First-principles data

compound; space group; system; method; remark; result
MgNa2O12Si5; P2/c, monoclinic; Si_{Mg}; r2SCAN with HSE06 band edges; further charges may be stable; emission FWHM at room temperature for hole capture in charge state +1 0.98 eV
Pt2AgZn; P4/mmm; -; PET-OMat-S (machine-learned potential); -; bulk modulus B 160 GPa
LiTlBiCl5; C2/c; -; r2SCAN+rVV10; -; "E_hull 51 meV per atom; E_coh per atom 3.06 eV per atom; ρ 4.28 g/cm3; formation energy with SOC -1.347 eV per atom"
As3GaLa2Pt4; P-4m2, tetragonal; -; DFT-r2SCAN; -; maximum ρλ over the transport axes 26.3 ×10⁻¹⁶ Ω m²
S2Te4Zr3; P3m1, trigonal; -; rVV10; -; bulk modulus B 32 GPa
HfO6Pb2Ti; Imm2, orthorhombic; -; DFT-PBEsol; -; "lowest ω_opt(Γ) (< 0 if imaginary) 25.42 cm^-1; average ε∞ 6.711; static refractive index n(0) averaged over directions 2.591"
monoclinic HfO2; -; Hf_{i}; DFT-HSE06; further charges may be stable; "(+/0) defect level above the top of the valence band 4.84 eV; (+/0) defect level below the bottom of the conduction band 0.87 eV"
Bi2BrClTe2; P3m1, trigonal; -; r2SCAN+rVV10; -; "absolute value of the nuclear quadrupole coupling constant of chlorine 0.174 MHz; frequency of the uppermost Cl NQR line 0.087 MHz"
ZrAu2; I4/mmm; -; DFT-r2SCAN; -; maximum ρλ over the transport axes 42.5 ×10⁻¹⁶ Ω m²
BiF6NaRb2; Fm-3m, cubic; CB electrons; HSE06 + spin-orbit coupling; -; "absolute Seebeck coefficient S(T = 300 K) at doping level N = 1e+18 cm⁻³ -677 μV K⁻¹; absolute Seebeck coefficient S(T = 300 K) at doping level N = 1e+19 cm⁻³ -479 μV K⁻¹; absolute Seebeck coefficient S(T = 300 K) at doping level N = 1e+20 cm⁻³ -285 μV K⁻¹; absolute Seebeck coefficient S(T = 300 K) at doping level N = 1e+21 cm⁻³ -119 μV K⁻¹"
CdGeIn3N5; P2221, orthorhombic; -; DFT-r2SCAN; -; "shear modulus 62 GPa; Young modulus 163 GPa"
Fe9O10; P-1, triclinic; -; r2SCAN+U; -; "E_hull 42 meV per atom; ρ 5.55 g/cm3"
BaMg2Ag2Sn2; R-3m; -; DFT-r2SCAN; -; "reflectivity at 450 nm 51 %; reflectivity at 550 nm 47 %; reflectivity at 633 nm 45 %; reflectivity at 650 nm 45 %"
zircon-type HfO4Si; -; Al_{Si}–Al_{Si}; DFT-HSE06; the host may rearrange around Al_Si–Al_Si(+1); total magnetic moment in charge state +1 1 μB
TiWRh6; P4/mmm; -; DFT-r2SCAN; -; "11 component of the elastic stiffness tensor in Voigt notation 534 GPa; 12 component of the elastic stiffness tensor in Voigt notation 114 GPa; 13 component of the elastic stiffness tensor in Voigt notation 199 GPa; 33 component of the elastic stiffness tensor in Voigt notation 454 GPa; 44 component of the elastic stiffness tensor in Voigt notation 208 GPa; 66 component of the elastic stiffness tensor in Voigt notation 120 GPa"
Al4O11Y4; Pm, monoclinic; -; DFT-HSE06; -; "high-frequency dielectric constant ε∞ 4.45; refr. index 2.11; birefringence magnitude 0.112; below-gap reflectance 0.127; electronic part of the polarisability (αel) 25.8 Å³ per formula unit"
Au2CNRh2Sr4; I4/mmm, tetragonal; -; DFT-PBEsol; -; heat of formation -0.51 eV per atom
C10H14MgN4O8; P-1, triclinic; -; DFT (LDA); doubtful; electron effective mass m* 2.70 m_0
K3AgMn2Cl8; P-3m1; -; r2SCAN+U+rVV10; -; calculated E_gap 3.32 eV
Bi2O7Si2; C2/m, monoclinic; at 12 gigapascals; r2SCAN+D3(BJ)-ATM; -; "lowest ω_opt(Γ) (< 0 if imaginary) 71.52 cm^-1; average ε∞ 4.232; static refractive index n(0) averaged over directions 2.057"
CuS4ScZr; Imma, orthorhombic; (011) surface, outermost layer a half-occupied layer of Sc, subsurface Cu; DFT-r2SCAN; -; Sc surface-atom displacement along the outward normal, referenced to the slab center -0.38 Å
ZnSTe (Te content 6.25%)/AlPSb (Sb content 6.25%) heterojunction (substrate: ZnS(110)); -; -; HSE06 + spin-orbit coupling; -; "valence band offset Ev(ZnS0.9375Te0.0625) − Ev(AlP0.9375Sb0.0625) -0.761 eV; calculated band gap of ZnS0.9375Te0.0625 2.88 eV; calculated band gap of AlP0.9375Sb0.0625 1.51 eV"
TiVGeN; P-3m1; -; DFT-r2SCAN; -; "imaginary part of the dielectric constant due to interband transitions at 3 eV 12; imaginary part of the dielectric constant due to interband transitions at 5 eV 11"
Ba2NiCuP2; P-6m2; -; DFT-r2SCAN; -; mean interband ε″ (800–2500 nm) 12
Dy3GaS6; Cmc21, orthorhombic; -; DFT-r2SCAN; -; "mean Bader effective charge QB of Dy 1.98 e; mean Bader effective charge QB of Ga 1.31 e; mean Bader effective charge QB of S -1.21 e"
Cl6Na2Os; R-3, rhombohedral; -; r2SCAN+rVV10; -; "NN Os–Cl separation 2.34 Å; NN Na–Cl separation 2.76 Å"
InLaNi2; Pmma, orthorhombic; (100) surface, outermost layer a half-occupied layer of Ni, subsurface LaNiIn; DFT-r2SCAN; -; surface energy σ 1.20 J m⁻²
Mg3MnNi3O8; R-3m, rhombohedral; -; r2SCAN+U; -; heat of formation -2.11 eV per atom
Al2Nb3; P4/mbm, tetragonal; (100) surface; DFT-r2SCAN; -; surface energy σ 2.42 J m⁻²
Im-3m Fe(111) on Fd-3m C(111), fit 4; -; -; r2SCAN+rVV10; -; shortest nearest-neighbor distance across the interface 1.92 Å
rhombohedral perovskite Br3CsGe; -; structure relaxed with r2SCAN+rVV10; PBEsol-1/2; -; calculated Eg^dir 2.16 eV
Pmc21 AlInN2(110) [wurtzite (10-10)] on P4/nmm BiOI(001); -; -; r2SCAN+rVV10; -; "work of separation 0.369 J m⁻²; shortest nearest-neighbor distance across the interface 3.09 Å; interface dipole potential step ΔV 0.445 eV"